r2SCAN+rVV10 gives Er<sub>4</sub>PdHg (F-43m) a Wulff shape elongation of 1, an equilibrium morphology flatness of 1, a mean surface energy of the equilibrium morphology of 1.42 J m⁻², an E<sub>f</sub> of a 5 nm nanoparticle of -0.325 eV/atom, a sphericity Ψ of the equilibrium particle shape of 0.98 and a relative area of the {100} form in the equilibrium morphology of 2.3 %.
r2SCAN+D3(BJ)-ATM predicts that the (11-20) surface of Ra<sub>2</sub>AsI (R-3m) (4.9 Å thick film) has a surface energy γ of 0.48 J m⁻².
DFT-r2SCAN predicts that Ti4Co3IrBi4 (P-43m) has a volume of 18.6 A^3/atom.
DFT-r2SCAN predicts that In<sub>4</sub>SeS<sub>5</sub> (Pmmn) has a r2SCAN electronic dielectric constant of 7.19.
DFT-r2SCAN gives a hydrogen interstitial defect in a-ZrSiO<sub>4</sub> (avg. over sites) (remark: the same calculation in HSE06 failed its lab check; a learned potential made the glass) a (+/0) thermodynamic transition level above the valence band edge of 3.84 eV, a (0/-) thermodynamic transition level above the valence band edge of 2.88 eV and a (+/-) thermodynamic transition level above the valence band edge of 3.36 eV.
r2SCAN+rVV10 predicts that Cs<sub>8</sub>I<sub>5</sub>Br<sub>3</sub> (R-3m) has an E above hull of 47 meV per atom, a cohesive energy of 2.97 eV/atom, a mass density of 3.80 g/cm³ and a formation energy with SOC of -1.843 eV/atom.
DFT-r2SCAN predicts that zircon-type ScPO<sub>4</sub> has a mass density of 3.69 g/cm³, an energy relative to competing phases of -151 meV per atom and a cohesive energy of 6.29 eV/atom. When it is measured, the density is 3.71 g/cm³ (pretulite, calculated from X-ray cell).
DFT-r2SCAN gives NaB<sub>12</sub>CP (Ima2) a P-site V<sub>zz</sub> of 4.68 ×10²¹ V/m² and a P-site field-gradient asymmetry parameter of 0.02.
DFT-r2SCAN predicts that Sr<sub>2</sub>Pt<sub>2</sub>Al (Fdd2) has a ħω_p of 2.59 eV, an rms Fermi velocity ⟨v_F²⟩^(1/2) of 3.52 ×10⁵ m/s, an interconnect figure of merit ρλ of 29.1 ×10⁻¹⁶ Ω m², a plasma frequency along the direction where it is lowest of 2.01 eV, a max. plasma freq. of 3.19 eV and a ρλ along the most favorable axis of 20.1 ×10⁻¹⁶ Ω m².
r2SCAN+rVV10 gives KCaSbI6 (P312) a K-site V<sub>zz</sub> of -0.15 ×10²¹ V/m², a K-site field-gradient asymmetry parameter of 0.00, a K quadrupolar coupling constant C<sub>Q</sub> (absolute value) of 0.218 MHz, a highest ν<sub>NQR</sub>(K) of 0.109 MHz, a Ca-site V<sub>zz</sub> of 0.143 ×10²¹ V/m² and a Ca-site field-gradient asymmetry parameter of 0.00.
G0W0 with spin-orbit coupling gives SrBi2O6 (P-31m) a calculated electronic band gap of 3.34 eV. In experiments on SrBi2O6 (P-31m), the optical gap is 2.0 eV (diffuse reflectance).
DFT-r2SCAN gives Zr<sub>2</sub>Mn<sub>3</sub>Ga (P6<sub>3</sub>/mmc) a product of resistivity and electron mean free path along the least favourable axis of 27.4 ×10⁻¹⁶ Ω m².